## Cu4Pb4TeSSe4 [P-1]
r²SCAN results
volume of the conventional unit cell: 333.5 Å³
number of formula units Z: 1

## Mo3NbTa [R3m]
vdW-DF-cx results
volume of the conventional unit cell (hexagonal axes): 244.0 Å³
number of formula units Z: 3
volume per atom: 16.26 Å³

## Co2Fe2LaB [Cmm2]
r²SCAN results
volume of the conventional unit cell: 327.1 Å³
number of atoms in the cell: 24

## CaCl2 [P42/mnm]
r²SCAN results
volume of the conventional unit cell (Z = 2): 170.8 Å³
volume per atom: 28.47 Å³

## CdBa2As2 [Cmc2_1]
PBE0 results
volume of the conventional unit cell: 655.4 Å³
number of formula units Z: 4

## Fe2GdSi2 [I4/mmm]
LDA+U results
volume of the conventional unit cell: 144.1 Å³
number of formula units Z: 2

## Ca2RuO4 [Cmce]
r²SCAN results
volume of the conventional unit cell: 350.0 Å³
number of formula units Z: 4

## Ba3RuSb2O6 [P-3m1]
MACE-MPA-0 (machine-learned potential) results
volume of the conventional unit cell: 219.5 Å³
number of atoms in the cell: 12

## V2Mn [Cmcm]
r²SCAN results
volume of the conventional unit cell (Z = 4): 151.1 Å³

## RbS3Br [R3m]
GGA-PBEsol results
volume of the conventional unit cell (hexagonal axes): 470.4 Å³
number of formula units Z: 3

## CuAgNiCo [Pmm2]
GGA-PBEsol results
volume of the conventional unit cell (Z = 1): 49.21 Å³
volume per atom: 12.30 Å³

## CaV2O5 [Pmmn]
r2SCAN+U results
volume of the conventional unit cell (16 atoms): 200.0 Å³

## Sb2TeS2 [Pnma]
r2SCAN+rVV10 results
volume of the conventional unit cell: 552.2 Å³
number of formula units Z: 4

## kesterite CCdTS
r2SCAN+rVV10 results
volume of the conventional unit cell (16 atoms): 334.6 Å³

## ordered Sn0.5Ge0.5 [Imm2]
GGA-PBEsol results
volume of the conventional unit cell: 343.4 Å³
number of atoms in the cell: 12

## Ti2Be3Si [P63/mmc]
r²SCAN results
volume of the conventional unit cell (12 atoms): 138.1 Å³

## Co8RhIr5 [C2]
MACE-MPA-0 (machine-learned potential) results
volume of the conventional unit cell: 355.1 Å³
number of formula units Z: 2

## pyrite-type rhodium diselenide
optB86b-vdW results
volume of the conventional unit cell (12 atoms): 221.9 Å³

## NbTl2CsS4 [I-42m]
HSE results
volume of the conventional unit cell: 518.3 Å³
number of formula units Z: 2

## BiLi3S3 [R3c]
r²SCAN results
volume of the conventional unit cell (hexagonal axes, Z = 6): 839.2 Å³

## Ga2Sc2YN5 [R-3m]
PET-OMat-S (machine-learned potential) results
volume of the conventional unit cell (hexagonal axes, Z = 3): 343.6 Å³

## AuScBa2S6 [Fm-3m]
r²SCAN results
volume of the conventional unit cell: 957.5 Å³
number of formula units Z: 4

## FeCoNi2 [F-43m]
EAM (force field) results
volume of the conventional unit cell (Z = 4): 180.9 Å³

## Pa4MgO10 [I4/m]
r²SCAN results
volume of the conventional unit cell: 386.4 Å³
number of formula units Z: 2

## PtCo6Ir [P-6m2]
MACE-MPA-0 (machine-learned potential) results
volume of the conventional unit cell: 96.21 Å³
number of formula units Z: 1
volume per atom: 12.03 Å³

## GaTeCl [Pbca]
HSE06+D3 results
volume of the conventional unit cell: 678.5 Å³
number of atoms in the cell: 24

## SnIn2MgO6 [P-3m1]
rev-vdW-DF2 results
volume of the conventional unit cell (Z = 1): 130.7 Å³

## Pb3SiGe4 [P-43m]
r²SCAN results
volume of the conventional unit cell: 230.9 Å³
number of atoms in the cell: 8

## Nb2AgNaO6 [R3]
WC results
volume of the conventional unit cell (hexagonal axes, 30 atoms): 362.4 Å³
volume per atom: 12.08 Å³

## Ni12LaB6 [R-3m]
GGA-PBE results
volume of the conventional unit cell (hexagonal axes): 591.1 Å³
number of atoms in the cell: 57

## D019 MoRh3 [P63/mmc]
GGA-PBEsol results
volume of the conventional unit cell: 110.3 Å³
number of formula units Z: 2

## Fe2CoNiPd4P4 [I-42m]
GGA-PBEsol results
volume of the conventional unit cell (24 atoms): 294.2 Å³